compound & symmetry & theory & result \\
\hline
BSe & Fmm2 & HSE06+D3 & conventional cell volume 265.2 Å³; number of formula units Z 8 \\
O4SiZr & P2 & PBEsol & conventional cell volume 303.8 Å³; number of formula units Z 3; volume per atom 16.88 Å³ \\